DFT results

compound; symmetry; system; method; remark; result
C18H22N4O6; P-1; -; r²SCAN+rVV10; -; formation energy per atom -0.34 eV per atom
monoclinic C11H10O3N2S; No. 8; -; r²SCAN+rVV10; -; "mean Bader effective charge QB of C 0.45 e; mean Bader effective charge QB of H 0.07 e; mean Bader effective charge QB of O -1.18 e; mean Bader effective charge QB of N -1.29 e; mean Bader effective charge QB of S 0.36 e"
trigonal PtS6SnZr; No. 156; -; r²SCAN+D3(BJ); -; volume 21.3 A^3/atom
TaCoSi; Pnma; neutral Co vacancy, 24-atom cell, from the pure elements; GGA-PBEsol; -; E_form 2.47 eV
monoclinic Ac2KNpO8; No. 10; -; r²SCAN shifted to the HSE06 gap; -; "n∞ 2.04; ε∞ 4.16; refractive index at 589 nm 2.14; zero-frequency electronic birefringence Δn(0) 0.078; optical birefringence at 589 nm 0.053; direct absorption edge (α = 1 μm⁻¹) 3.07 eV"
orthorhombic CdLi2O4Si; No. 62; -; r²SCAN; -; "distance to the convex hull 0.0 meV atom⁻¹; atomisation energy per atom 4.92 eV per atom; crystal density 4.11 g/cm3"
tetragonal FeNi3Pt4; No. 139; neutral Fe-site vacancy (V_{Fe}), 32-atom cell, from the pure elements; SOGGA; doubtful: it includes the strain energy of another functional's geometry; E_form 2.25 eV
tetragonal MnRuV2(001); No. 123; top layer a half layer of Ru, then V; r²SCAN; -; work function φ 3.74 eV
monoclinic Cs2Se5Si2; No. 15; -; r²SCAN+rVV10; -; computed band gap Eg 3.01 eV
hexagonal Ga3Ho; No. 194; -; r²SCAN; -; "nearest-neighbour spacing d(Ga–Ga) 2.61 Å; Ho–Ga nearest-neighbor distance 2.95 Å"
orthorhombic iron disilicide; -; substitutional B impurity at the Si site (B_{Si}), site 16g at 0.13 0.04 0.73; r²SCAN with HSE06 band edges; further charges may be stable; PL FWHM (300 K, electron capture, initial charge 0) 0.28 eV
tetragonal B2InRu5Zr2; No. 127; -; r²SCAN; -; "σ_abs/V for a small spherical nanoparticle in water at λ = 400–700 nm 8.9 μm²/μm³; σ_abs/V for a small spherical nanoparticle in water at λ = 700–1350 nm 5.4 μm²/μm³"
trigonal C2HfSb2Ti3; No. 156; -; r²SCAN; -; formation energy per atom -0.77 eV per atom
triclinic B3KO6Zn; No. 2; neutral O-site vacancy (V_{O}) (site 6 of 6), 44-atom cell, from the pure elements; HSE; -; E_form 6.11 eV
CaAl4Se7; Pmn21; -; r²SCAN+rVV10; -; "distance to the convex hull 60 meV atom⁻¹; atomisation energy per atom 4.18 eV per atom; crystal density 3.62 g/cm3"
monoclinic HSbSe2; No. 12; -; rev-vdW-DF2; -; computed band gap Eg 0.55 eV
monoclinic Fe2Si4Zr3; No. 12; -; HSE; -; near-Fermi-level density of states (DOS, window half-width ≈ 0.4 eV) 0.337 states/eV per atom
tetragonal Ge2PtSc2; No. 127; -; r²SCAN; -; N(EF) 0.40 per eV per atom
rhombohedral CuO12Sc7; No. 146; -; r²SCAN; -; B0 185 GPa
monoclinic Rh3Sb2Te2; No. 14; -; r²SCAN; -; "Rh 4d PDOS at EF (states/eV/Rh atom) 0.44; Sb 5s PDOS at EF (states/eV/Sb atom) 0.059; Sb 5p PDOS at EF (states/eV/Sb atom) 0.33; Te 5s PDOS at EF (states/eV/Te atom) 0.035; Te 5p PDOS at EF (states/eV/Te atom) 0.27"
rutile GeO2; P42/mnm; N on O's site next to Si on Ge's site; r²SCAN; "N_O–Si_Ge(+5) may not be converged; N_O–Si_Ge(+4) has rearranged away from the named sites"; (+4/+5) thermodynamic transition level above the valence band edge -0.52 eV
orthorhombic NiO6PdPt2; No. 65; -; r²SCAN+U; -; valence-band separation Ev1 − Ev2 within the VBM spin channel 0.83 eV
tetragonal MgPd7Se2; No. 139; -; r²SCAN; -; "mean Bader effective charge QB of Mg 1.62 e; mean Bader effective charge QB of Pd -0.19 e; mean Bader effective charge QB of Se -0.16 e"
Cs2NaCeCl6; Fm-3m; -; r²SCAN+U; -; "electron DOS effective mass 20 m_0; NC (300 K) 2.3e+21 per cm³; ΔE to next CB (same spin) 0.00 eV; ΔE from CBM to opposite-spin CBM 0.85 eV; hole DOS effective mass 24 m_0; 300 K effective density of valence-band states NV 2.9e+21 per cm³"
Zn2NiV3O8; C2; -; r²SCAN+U; -; average on-site plus induced spin moment μs per Ni 2 Bohr magnetons
Co15Ni2Sn; P4/mmm; -; r²SCAN; -; "crystal density 9.17 g/cm3; atomisation energy per atom 4.63 eV per atom; electronic density of states at the Fermi level N(EF) 0.61 per eV per atom"
monoclinic AgHgO4V; No. 5; -; r²SCAN; -; "number of electrons in occupied 2p states per O atom 4.9; VBM-referenced center of mass of the occupied O 2p partial DOS -3.19 eV"
tetragonal CCuNiY2; No. 123; -; r²SCAN; -; "ε2 at 0.5 eV excluding the intraband (Drude) term 36; ε2 at 0.75 eV excluding the intraband (Drude) term 26; ε2 at 1 eV excluding the intraband (Drude) term 20; ε2 at 1.25 eV excluding the intraband (Drude) term 16; ε2 at 1.5 eV excluding the intraband (Drude) term 13; ε2 at 2 eV excluding the intraband (Drude) term 13"
K2Ag2TiS4; P42/mcm; -; r²SCAN+rVV10; -; "Ti–S nearest-neighbor distance 2.30 Å; Ag–S nearest-neighbor distance 2.52 Å; K–S nearest-neighbor distance 3.35 Å"
Pd4AuSb; C2/m; -; r²SCAN; -; "EFG Vzz (Sb) 11.7 ×10²¹ V/m²; asymmetry parameter η of the Sb EFG tensor 0.22; magnitude of CQ(Sb) 154 MHz; highest zero-field quadrupole resonance frequency of the Sb nuclei 45.8 MHz"
BiMnSe2; R-3m; -; r²SCAN+rVV10; -; "magnitude of CQ(Mn) 3.45 MHz; highest zero-field quadrupole resonance frequency of the Mn nuclei 1.04 MHz; EFG Vzz (Se) 8.69 ×10²¹ V/m²; asymmetry parameter η of the Se EFG tensor 0.00"
Na2V(CO3)(PO4); P21; -; r²SCAN+U; -; "300 K effective density of valence-band states NV 2.7e+20 per cm³; valence-band separation Ev1 − Ev2 within the VBM spin channel 0.12 eV; energy offset to the valence-band maximum of the other spin channel 1.76 eV"